Ag6TaNbS8 [P-4m2], neutral S vacancy (next to 3 Ag and 1 Nb), 32-atom cell, from the pure elements | MACE-MPA-0 (machine-learned potential) | formation energy E_f 2.6 eV
Pt5Nb4Ge5 [P1], V_{Nb}^× defect, 28-atom cell, from the pure elements | r²SCAN+rVV10 | formation energy E_f 3.8 eV